NaYP2O7 [P2_1]; r2SCAN meta-GGA; vibrational entropy (50 K) 18 J/(mol K); vibrational entropy (100 K) 58 J/(mol K); vibrational entropy (200 K) 139 J/(mol K); vibrational entropy (298 K) 205 J/(mol K); vibrational entropy (600 K) 353 J/(mol K); vibrational entropy (1000 K) 481 J/(mol K)
NbMo2Fe9 [R-3m]; r2SCAN meta-GGA; energy above hull 200 meV/atom; cohesive energy 4.80 eV/atom; states at Fermi level 0.81 per eV per atom; unenhanced Sommerfeld coefficient 22.8 mJ/(mol K²); density 8.35 g/cm³
MgB2 [Cmmm]; r²SCAN with the coupling to phonons; Sommerfeld coefficient γ in r2SCAN 2.07 mJ/(mol K²) [experimental value: MgB2 (P6/mmm): Sommerfeld coefficient 2.529 mJ/(mol K²) (polycrystal, specific heat)]
HfTi2Ru [Immm]; r2SCAN meta-GGA; energy above hull 6 meV/atom; cohesive energy 5.94 eV/atom; states at Fermi level 1.00 per eV per atom; unenhanced Sommerfeld coefficient 9.44 mJ/(mol K²); density 9.17 g/cm³; formation energy with spin-orbit coupling -0.437 eV/atom
A15 V3Sn, -1.5% biaxial strain in the (111) plane; PBEsol+DMFT; electronic heat capacity coefficient γ 22.048 mJ/(mol K²)
Hf3Rh5 [Cmmm]; r2SCAN meta-GGA; energy above hull 8 meV/atom; cohesive energy 6.72 eV/atom; states at Fermi level 0.42 per eV per atom; unenhanced Sommerfeld coefficient 7.92 mJ/(mol K²); density 13.52 g/cm³; formation energy with spin-orbit coupling -0.941 eV/atom
Co4Ni3 [Cm]; PBEsol+DMFT; electronic heat capacity coefficient γ 122.43 mJ/(mol K²)
Sc2Mn3Si [P6_3/mmc]; r2SCAN meta-GGA; energy above hull 39 meV/atom; cohesive energy 4.11 eV/atom; states at Fermi level 0.73 per eV per atom; unenhanced Sommerfeld coefficient 10.26 mJ/(mol K²); density 4.86 g/cm³